At the DFT-r2SCAN level, Al5P2As2Sb (space group C2, #5) shows a longitudinal speed of sound in a polycrystal of 6.352 km/s, a transverse speed of sound in a polycrystal of 3.639 km/s and an elastic Debye temperature of 423.1 K.
According to DFT-HSE06, CuSn2 (space group Fm-3m, #225) has a longitudinal speed of sound in a polycrystal of 3.332 km/s, a transverse speed of sound in a polycrystal of 1.266 km/s and an elastic Debye temperature of 151.6 K.
At the DFT-PBEsol level, Lu2BiSbO8 (space group C2, #5) shows a longitudinal speed of sound in a polycrystal of 5.148 km/s, a transverse speed of sound in a polycrystal of 2.722 km/s and an elastic Debye temperature of 392.7 K.
According to HISS, KRbLaYTeS3 (space group Pm, #6) has a longitudinal speed of sound in a polycrystal of 4.127 km/s, a transverse speed of sound in a polycrystal of 2.376 km/s and an elastic Debye temperature of 250.5 K.
According to MACE-MPA-0 (machine-learned potential), BaSrYAsO6 (space group F-43m, #216) has a longitudinal speed of sound in a polycrystal of 6.198 km/s, a transverse speed of sound in a polycrystal of 3.396 km/s and an elastic Debye temperature of 469.1 K.